{"formula": "amorphous Si67P20Zr13 oxide", "xc": "r2SCAN+rVV10", "remark": "a learned potential made the glass", "electronic dielectric constant": 2.42, "static dielectric constant": 5.03}
{"formula": "amorphous Hf73Si27 oxide", "xc": "r2SCAN+rVV10", "remark": "a learned potential made the glass", "electronic dielectric constant": 3.73, "static dielectric constant": 14.0}